orthorhombic TaON (space group Pmn21) by r2SCAN -> unit cell volume (6 atoms) 70.86 Å³
triclinic KV2(P2O7)2 (space group P-1) by r2SCAN+U -> unit cell volume 283.3 Å³, number of atoms in the cell 21
tetragonal SrY2Ag2Au (space group I4mm) by PBEsol -> unit cell volume (24 atoms) 581.6 Å³
monoclinic Na3LaNd2Te6 (space group C2/m) by r2SCAN+rVV10 -> unit cell volume 798.0 Å³, number of atoms in the cell 24
orthorhombic NaLiAc2O2Te2 (space group Pccm) by r2SCAN+rVV10 -> unit cell volume 387.0 Å³, number of formula units Z 2
orthorhombic SrLaO2I (space group Cmcm) by r2SCAN+rVV10 -> unit cell volume (20 atoms) 479.0 Å³
monoclinic AlB3Sb2As2 (space group Cm) by PBEsol -> unit cell volume 286.1 Å³, number of formula units Z 2
trigonal V2Be2CN2 (space group P-3m1) by r2SCAN+rVV10 -> unit cell volume 108.6 Å³, number of formula units Z 2
NaLuTe2 (space group R-3m) by PBE -> unit cell volume (hexagonal axes, Z = 3) 373.8 Å³
tetragonal La2ZnNiS6 (space group P4/mnc) by r2SCAN+rVV10 -> unit cell volume (20 atoms) 394.8 Å³, volume per atom 19.74 Å³
tetragonal SmScSi (space group I4/mmm) by MACE-MPA-0 (machine-learned potential) -> unit cell volume (Z = 4) 284.4 Å³
monoclinic PbSnS2 (space group P21/m) by r2SCAN+rVV10 -> unit cell volume 202.7 Å³, number of atoms in the cell 8, volume per atom 25.34 Å³